formula, space group, method, E above hull [meV atom⁻¹], E_coh per atom [eV atom⁻¹], density of states at the Fermi level [per eV per atom], bare electronic specific heat coefficient γ [mJ/(mol K²)], ρ [g/cm3], energy of formation including the spin-orbit interaction [eV atom⁻¹]
PuRhHg, "Cmcm, #63", r²SCAN, 0.0, 3.58, 1.22, 8.64, 13.89, -0.566